compound & symmetry & method & computed direct band gap deformation potential ∂E_g,dir/∂ln V [eV] & bulk modulus of elasticity [GPa] \\
\hline
MgNaP & P4/nmm & DFT (r2SCAN) & -5.06 & 40.6 \\
Sb2(SO4)3 & R-3 & DFT (r2SCAN) & 1.90 & 11.7 \\